- rutile SnO2 (space group P42/mnm), aluminum on the tin site adjacent to zinc on the tin site: HSE binding energy (positive if they attract) (Al_Sn(-1) + Zn_Sn(-1) → Al_Sn–Zn_Sn(-2)) 0.22 eV, binding energy (positive if they attract) (Al_Sn(-1) + Zn_Sn(-2) → Al_Sn–Zn_Sn(-3)) -0.71 eV